Simulation summary

Fe2Pd6Au (Fmmm, no. 69), FM state by PBEsol → N(E) within ~0.4 eV of E_F 0.829 states/eV per atom, electron spin polarization in an energy window around E_F -45.71 %, maximum local spin moment 3.108 μB
MnFeAl12 (Amm2, no. 38) by BEEF-vdW → N(E) within ~0.4 eV of E_F 0.308 states/eV per atom
Sn4S5Se2Te (P3m1) by vdW-DF-cx → N(E) within ~0.4 eV of E_F 0.157 states/eV per atom
FeN2 (Pnnm) by AM05 → N(E) within ~0.4 eV of E_F 0.883 states/eV per atom, maximum local spin moment 0.000 μB
TaNb6WC4 (P3m1, no. 156), +0.5% equibiaxial strain in (0001) by r²SCAN → N(E) within ~0.4 eV of E_F 0.386 states/eV per atom, energy relative to the unstrained structure 1.131 meV atom⁻¹, mean in-plane stress (negative in compression) 2.558 GPa
In3N2As (Cm, no. 8), neutral vacancy on the N sublattice (site 4 of 4), simulation box of 36 atoms by r²SCAN → N(E) within ~0.4 eV of E_F 0.130 states/eV per atom
ordered Si0.5Ge0.125Sn0.375 (Pmm2, no. 25), substitutional Co on the Si site (site 3 of 3), sublattice concentration 1/16 by HSE06 → N(E) within ~0.4 eV of E_F 0.121 states/eV per atom
Ti6CuGa2 (P-62m, no. 189), substitutional Hf on the Ti site (12-fold site), sublattice concentration 1/18 by HSE06 → N(E) within ~0.4 eV of E_F 0.719 states/eV per atom
Ge2Pb7C3 (Cm, no. 8) by PBEsol → N(E) within ~0.4 eV of E_F 0.363 states/eV per atom
TaMoO5 (P4/nmm, no. 129) by SCAN → N(E) within ~0.4 eV of E_F 0.373 states/eV per atom
MoRu12 (Im-3) by MGGAC → N(E) within ~0.4 eV of E_F 1.093 states/eV per atom
Pd14CuBi (Amm2), neutral Cu-on-Pd antisite (site 6 of 7), 32-atom cell by r2SCAN+SOC → N(E) within ~0.4 eV of E_F 1.212 states/eV per atom
Li9Mg2CoO3 (P-3m1, no. 164) by r²SCAN (remark: doubtful: the run may have ended in a false, metastable or unconverged electronic or spin state) → N(E) within ~0.4 eV of E_F 0.357 states/eV per atom, electron spin polarization in an energy window around E_F -51.99 %, maximum local spin moment 1.901 μB
ordered Sr5Mg0.5Cd0.5 (I4/mmm, no. 139) by HSE06 → N(E) within ~0.4 eV of E_F 0.940 states/eV per atom
Co6Mg3Al2Si (Immm, no. 71), external pressure of 1.5 GPa by r²SCAN → N(E) within ~0.4 eV of E_F 0.409 states/eV per atom
NbW3S5Te3 (P3m1, no. 156), substitutional N on the S site (site 3 of 5), sublattice concentration 1/15 by vdW-DF2 (remark: doubtful) → N(E) within ~0.4 eV of E_F 0.385 states/eV per atom
RuPdPt6Ge4 (Pm, no. 6) by HSE06 → N(E) within ~0.4 eV of E_F 0.217 states/eV per atom
SrAuZn (Pnma, no. 62) by PBEsol → N(E) within ~0.4 eV of E_F 0.569 states/eV per atom
MgTiCu4In2 (P4/mmm, no. 123), substitutional vanadium on the Ti site, sublattice concentration 1/4 by HSE06 → N(E) within ~0.4 eV of E_F 0.272 states/eV per atom
CaLaPt4Sn2 (P-6m2, no. 187), substitutional Pb on the Sn site, sublattice concentration 1/8 by HSE06 → N(E) within ~0.4 eV of E_F 0.417 states/eV per atom
PdCo2RhO6 (R3, no. 146), R3 ordering, 25% unlike pairs by r²SCAN → N(E) within ~0.4 eV of E_F 0.263 states/eV per atom, electron spin polarization in an energy window around E_F 80.16 %, maximum local spin moment 0.455 μB
Ta3CSe3 (R-3, no. 148) by r²SCAN → N(E) within ~0.4 eV of E_F 0.392 states/eV per atom
Zr8Cu2FeNi (P422, no. 89), +3.6% shear, axes [001] and [110] by HSE06 → N(E) within ~0.4 eV of E_F 0.837 states/eV per atom, energy relative to the unstrained structure 1.564 meV atom⁻¹, shear component of the stress tensor 0.771 GPa
ordered Fe2Pt2Al0.5Ga0.5 (P2/m, no. 10) by LDA → N(E) within ~0.4 eV of E_F 0.873 states/eV per atom, electron spin polarization in an energy window around E_F -38.55 %, maximum local spin moment 2.494 μB